Crystal	Symmetry	Functional	Result
KLiZnO2	P3m1	PET-OMAD-S (machine-learned potential)	conventional cell volume 62.30 Å³; number of atoms in the cell 5
tetragonal BaCu₂O₂	I4₁/amd	r2SCAN+rVV10	conventional cell volume (Z = 4) 323.8 Å³
orthorhombic Ta₂MoPt₅	Cmmm	r2SCAN meta-GGA	conventional cell volume 250.0 Å³; number of formula units Z 2
alpha-quartz germanium dioxide	-	DFT (PBEsol)	conventional cell volume (Z = 3) 122.6 Å³; volume per atom 13.62 Å³
MgZn7O8	Cm	HSE06 hybrid DFT	conventional cell volume 381.4 Å³; number of atoms in the cell 32
monoclinic C₈H₁₈N₄O₃	C2/c	r2SCAN+rVV10	conventional cell volume (132 atoms) 970.2 Å³; volume per atom 7.350 Å³
tetragonal BaOs₂As₂	I4/mmm	DFT (PBE)	conventional cell volume 219.1 Å³; number of formula units Z 2
oP10-iron tetraboride	-	MACE-MPA-0 (machine-learned potential)	conventional cell volume (10 atoms) 70.39 Å³
tetragonal Ba₂ZrHfO₆	P4/mmm	HSE06 hybrid DFT	conventional cell volume 145.6 Å³; number of atoms in the cell 10; volume per atom 14.56 Å³
Fr2Pb2S3	I213	r2SCAN+rVV10	conventional cell volume (28 atoms) 1197 Å³
zinc-blende GaN	F-43m	GFN1-xTB (tight binding)	conventional cell volume (8 atoms) 103.3 Å³
rhombohedral LiFe₆SiGe₃	R3m	DFT (PBEsol)	conventional cell volume (hexagonal axes) 400.7 Å³; number of formula units Z 3
monoclinic Zr₂TiPdSi₄	Pm	DFT (PBEsol)	conventional cell volume (8 atoms) 126.7 Å³
CaHoV2O6	Pc	r2SCAN+U	conventional cell volume 218.6 Å³; number of formula units Z 2
monoclinic C₅H₄Br₂CuN	P2₁/c	r2SCAN+rVV10	conventional cell volume (Z = 4) 683.8 Å³
monoclinic Tm₅Re₂O₁₂	C2/m	r2SCAN meta-GGA	conventional cell volume 475.4 Å³; number of atoms in the cell 38
HfGeSi2O8	C2/m	DFT (PBEsol)	conventional cell volume 224.2 Å³; number of formula units Z 2
orthorhombic Au₈SbAs₃	Amm2	DFT (PBE)	conventional cell volume (24 atoms) 483.2 Å³
orthorhombic calcium metagermanate perovskite	-	DFT (PBE)	conventional cell volume (20 atoms) 216.5 Å³; volume per atom 10.83 Å³
triclinic TiSi₂GeO₈	P1̄	DFT (PBEsol)	conventional cell volume (12 atoms) 106.2 Å³
monoclinic tungsten sulfoselenide (WSeS)	Cm	PBE+D3(BJ)	conventional cell volume (Z = 6) 336.8 Å³
CaYPt10	Pmmm	r2SCAN meta-GGA	conventional cell volume (Z = 1) 217.1 Å³; volume per atom 18.09 Å³
RbPr2CuS4	Cmcm	r2SCAN+rVV10	conventional cell volume 812.2 Å³; number of formula units Z 4
tetragonal GaBP₂	P4̄m2	PET-MAD-S 1.6 (machine-learned potential)	conventional cell volume 62.35 Å³; number of formula units Z 1